First-principles data

When orthorhombic Ca4Ir2NiPtN4 in Fmmm is calculated with PET-OMat-S (machine-learned potential), the unit cell volume (48 atoms) is 791.5 Å³.
When triclinic Pb(AsF6)F in P-1 is calculated with r²SCAN+rVV10, the cell volume V is 228.4 Å³ and the number of atoms in the cell is 18.